compound; symmetry; functional; remark; result
CoNi2P; I-4; r2SCAN+rVV10; -; "largest atomic magnetic moment 1.72 Bohr magnetons; saturation magnetization 0.00 T; absolute DOS spin polarization at EF 0.00 %; energy by which FM order is favored over the best competing order -12 meV per magnetic atom"
molybdenum rhodium silicide MoRhSi; Pnma; r2SCAN meta-GGA; the magnetic order is undecided; "largest atomic magnetic moment 0.55 Bohr magnetons; saturation magnetization 0.00 T; absolute DOS spin polarization at EF 0.00 %; energy by which FM order is favored over the best competing order -9 meV per magnetic atom"
NbCr2InTl2Se8; C2/m; r2SCAN meta-GGA; -; "largest atomic magnetic moment 2.93 Bohr magnetons; saturation magnetization 0.00 T; energy by which FM order is favored over the best competing order -14.1 meV per magnetic atom"
intermetallic Mg4Zr3; I4/mmm; r2SCAN meta-GGA; the magnetic order is undecided; "largest atomic magnetic moment 0.55 Bohr magnetons; saturation magnetization 0.04 T; absolute DOS spin polarization at EF 8 %; energy by which FM order is favored over the best competing order 2 meV per magnetic atom"